Computed values

Within r2SCAN, ZnNaKP2O7 (P2_1/c) is found to have a vibrational contribution to the entropy at 50 K of 25 J/(mol K), a vibrational contribution to the entropy at 100 K of 78 J/(mol K), a vibrational contribution to the entropy at 200 K of 172 J/(mol K), a vibrational contribution to the entropy at 298 K of 247 J/(mol K), a vibrational contribution to the entropy at 600 K of 413 J/(mol K) and a vibrational contribution to the entropy at 1000 K of 552 J/(mol K).
Within PBEsol+DMFT, ZrSc3Fe2Pd2 (I4mm) is found to have a coefficient of the T-linear term in the electronic heat capacity of 14.352 mJ/(mol K²).
Ga4Pd2Ca3 (C2/m) was studied in r2SCAN, where its energy above the convex hull equals 36 meV per atom, its cohesive energy of the solid equals 3.55 eV per atom, its N(EF) equals 0.46 per eV per atom, its bare electronic specific heat coefficient γ equals 9.81 mJ/(mol K²) and its calculated density equals 5.24 g cm⁻³.
GaMg2AgTe4 (I-42m) was studied in r2SCAN+rVV10, where its heat capacity at constant volume (50 K) equals 86.4 J/(mol K), its heat capacity at constant volume (100 K) equals 140.8 J/(mol K), its heat capacity at constant volume (200 K) equals 179.2 J/(mol K), its heat capacity at constant volume (298 K) equals 189.6 J/(mol K), its heat capacity at constant volume (600 K) equals 196.8 J/(mol K) and its heat capacity at constant volume (1000 K) equals 198.4 J/(mol K).
Sn2Ag2Sr3 (Pbcm) was studied in r2SCAN, where its energy above the convex hull equals 6 meV per atom, its cohesive energy of the solid equals 3.10 eV per atom, its N(EF) equals 0.05 per eV per atom, its bare electronic specific heat coefficient γ equals 0.77 mJ/(mol K²), its calculated density equals 5.68 g cm⁻³ and its heat of formation with spin-orbit effects included equals -0.581 eV per atom.
ZnTiHfN (Cmcm) was studied in r2SCAN, where its energy above the convex hull equals 0.0 meV per atom, its cohesive energy of the solid equals 5.51 eV per atom, its N(EF) equals 0.44 per eV per atom, its bare electronic specific heat coefficient γ equals 4.16 mJ/(mol K²), its calculated density equals 9.30 g cm⁻³ and its heat of formation with spin-orbit effects included equals -1.179 eV per atom.
Within r2SCAN, LaSiP3 (P21/c) is found to have a heat capacity at constant volume (50 K) of 25.0 J/(mol K), a heat capacity at constant volume (100 K) of 57.5 J/(mol K), a heat capacity at constant volume (200 K) of 93.0 J/(mol K), a heat capacity at constant volume (298 K) of 107.5 J/(mol K), a heat capacity at constant volume (600 K) of 120.0 J/(mol K) and a heat capacity at constant volume (1000 K) of 123.0 J/(mol K).
Within PBEsol+DMFT, a CuNi2Ti(001) slab (Pmmn) (thickness t = 4.4 Å) is found to have a coefficient of the T-linear term in the electronic heat capacity of 10.592 mJ/(mol K²).
When Mg3N2 (Ia-3) is measured, the heat capacity is 104.56 J/(mol K) (298 K). Within r2SCAN, cubic Mg3N2 is found to have a heat capacity at constant volume (50 K) of 4.0 J/(mol K), a heat capacity at constant volume (100 K) of 24.0 J/(mol K), a heat capacity at constant volume (200 K) of 68.0 J/(mol K), a heat capacity at constant volume (298 K) of 92.0 J/(mol K), a heat capacity at constant volume (600 K) of 115.0 J/(mol K) and a heat capacity at constant volume (1000 K) of 121.0 J/(mol K).
Within r2SCAN, VW8 (I4/mmm) is found to have an energy above the convex hull of 4 meV per atom, a cohesive energy of the solid of 7.65 eV per atom, a N(EF) of 0.35 per eV per atom, a bare electronic specific heat coefficient γ of 7.38 mJ/(mol K²), a calculated density of 17.97 g cm⁻³ and a heat of formation with spin-orbit effects included of -0.042 eV per atom.
CuAg2F5 (Pbam) was studied in r2SCAN+U, where its energy above the convex hull equals 42 meV per atom, its N(EF) equals 0.40 per eV per atom, its bare electronic specific heat coefficient γ equals 7.60 mJ/(mol K²) and its calculated density equals 6.40 g cm⁻³.
Within r2SCAN, AlSc8 (I4/mmm) is found to have an energy above the convex hull of 79 meV per atom, a cohesive energy of the solid of 4.03 eV per atom, a N(EF) of 1.02 per eV per atom, a bare electronic specific heat coefficient γ of 21.60 mJ/(mol K²) and a calculated density of 3.00 g cm⁻³.
Within r2SCAN, BiAg2 (Fd-3m) is found to have an energy above the convex hull of 105 meV per atom, a cohesive energy of the solid of 2.57 eV per atom, a N(EF) of 0.29 per eV per atom, a bare electronic specific heat coefficient γ of 2.04 mJ/(mol K²), a calculated density of 10.85 g cm⁻³ and a heat of formation with spin-orbit effects included of 0.133 eV per atom.
Al3FeLa3Si2 (P-62m) was studied in r2SCAN, where its energy above the convex hull equals 88 meV per atom, its cohesive energy of the solid equals 4.60 eV per atom, its N(EF) equals 0.32 per eV per atom, its bare electronic specific heat coefficient γ equals 6.84 mJ/(mol K²) and its calculated density equals 5.10 g cm⁻³.
B1 LaP was studied in r2SCAN+rVV10, where its vibrational contribution to the entropy at 50 K equals 6.4 J/(mol K), its vibrational contribution to the entropy at 100 K equals 22.4 J/(mol K), its vibrational contribution to the entropy at 200 K equals 49.2 J/(mol K), its vibrational contribution to the entropy at 298 K equals 67.4 J/(mol K), its vibrational contribution to the entropy at 600 K equals 101.2 J/(mol K) and its vibrational contribution to the entropy at 1000 K equals 126.4 J/(mol K).
Within r2SCAN, PtCu4 (I4/m) is found to have an energy above the convex hull of 20 meV per atom, a cohesive energy of the solid of 4.36 eV per atom, a N(EF) of 0.31 per eV per atom, a bare electronic specific heat coefficient γ of 3.65 mJ/(mol K²), a calculated density of 12.11 g cm⁻³ and a heat of formation with spin-orbit effects included of -0.102 eV per atom.